DFT results

According to DFT-PBE, WGeSi (#8) has a unit cell volume of 262.2 Å³ and a number of atoms in the cell of 18. At the DFT (LDA) level, In4PAsSb2 (#115) shows a unit cell volume of 239.1 Å³ and a number of formula units Z of 1.